Simulation summary

half-Heusler LuPtBi / DFT (LDA) / volume of the conventional unit cell 277.1 Å³ / number of formula units Z 4
Li₂SrTiO₄ [I4̄, No. 82] / r2SCANh / volume of the conventional unit cell (16 atoms) 215.8 Å³ / volume per atom 13.49 Å³